Simulation summary

formula  symmetry  theory  remark  result
a-Ti0.6Si0.4O1.71N0.19/4H-SiC stack  -  r2SCAN with hybrid band edges  a learned potential made the glass  ΔE_v (barrier for holes) 1.961 eV
tetragonal BaPtSn3  I4mm, #107  PBEsol+SOC  -  λ 0.30; Σλ_ν/λ for the three lowest phonon branches (ν = 1–3) 29 %; T_c 0.00 K; anisotropic superconducting transition temperature 0.00 K; phonon-enhanced Sommerfeld coefficient 4.9 mJ/(K² mol of formula units); electronic density of states N(E_F) for both spin directions 0.32 per eV per atom